DFT results

Q: What does DFT (PBEsol) give for tetragonal La2GeMoO8 (I-4) (biaxially strained by +1.6% in the (001) plane)?
A: The softest optical mode frequency at q = 0 (negative if unstable) is 80.06 cm-1, the direction-averaged optical dielectric constant is 4.738, the static refractive index n(0) averaged over directions is 2.177 and the birefringence Δn (ne − no) is -0.058.

Task: estimate the DFT (r2SCAN) result for trigonal AlZr10Sb6O (P-31m).
Answer: formation energy from the elements -0.91 eV per atom

Task: estimate the DFT (r2SCAN) result for orthorhombic yttrium silver indium sulfide YAg2InS4 (Imma).
Answer: average Ag Bader charge 0.51 e, average Y Bader charge 2.04 e, average In Bader charge 1.40 e and average S Bader charge -1.12 e

Task: estimate the r²SCAN+rVV10 result for Pm-3m LaPb3(110) on Pnma Ca3AsN(100).
Answer: closest atomic contact across the interface 2.35 angstrom and interface dipole potential 2.37 eV

Task: estimate the DFT (r2SCAN) result for CaGeWO6 (P-31c) (at 600 K).
Answer: κL 2.6 W/(m·K), isotope-pure lattice thermal conductivity (LTC) 2.6 W/(m·K), phonon thermal conductivity for a grain size of 100 nm 2.2 W/(m·K), thermal diffusivity α (lattice only) 0.86 mm²/s, volumetric heat capacity at constant volume 3.07 MJ/(m³ K) and anharmonic linewidth/frequency (heat-capacity-weighted, %) 5.7

Task: estimate the r²SCAN+rVV10 result for monoclinic SiAsS3 (C2/m).
Answer: electron effective mass mn* (density of states) 1.5 mₑ, conduction band effective density of states Nc at 300 K 4.7e+19 per cm³, energy separation to the next conduction band 0.03 eV, mh 1.3 mₑ, m*_DOS,h 2.7 mₑ and effective valence band density of states (300 K) 1.1e+20 per cm³

Task: estimate the DFT (r2SCAN) result for β-FeTiH(001) (Pmma) (outermost layer a half layer of H, subsurface Ti).
Answer: surface energy 1.59 J/m2

Q: What does DFT (r2SCAN) give for rhombohedral indium tin oxide In15SnO24 (R-3)?
A: The formation energy from the elements is -1.84 eV per atom.

Q: What does r²SCAN+rVV10, against HSE06's band edges give for interstitial H in Si3SbBr (P3m1)?
A: The position of the defect's donor level below E_CBM is 0.56 eV, the EA − EV is 0.91 eV, the depth of the defect's deepest level from the nearer band edge is 0.56 eV and the formation energy of H_i⁺ at the VBM is 0.88 eV.

Q: What does DFT (r2SCAN) give for orthorhombic magnesium scandium vanadium sulfide MgScVS4 (Imma)?
A: The modulus of the scandium nuclear quadrupole coupling e²Qq/h is 2.38 MHz, the maximum scandium nuclear quadrupole resonance (NQR) frequency is 0.500 MHz, the Vzz(V) is -7.01 ×10²¹ V/m², the V-site field-gradient asymmetry parameter is 0.50, the modulus of the vanadium nuclear quadrupole coupling e²Qq/h is 8.81 MHz and the maximum vanadium nuclear quadrupole resonance (NQR) frequency is 1.84 MHz.

Q: What does DFT (r2SCAN) give for monoclinic strontium cadmium tantalum oxide Sr3CdTa2O9 (C2)?
A: The volume is 13.7 Å^3/atom.

Q: What does r²SCAN+rVV10 give for a random alloy of Mn0.25Cd0.75Se (P63mc)?
A: The ⟨dNN(Cd–Se)⟩ is 2.64 angstrom and the ⟨dNN(Mn–Se)⟩ is 2.53 angstrom.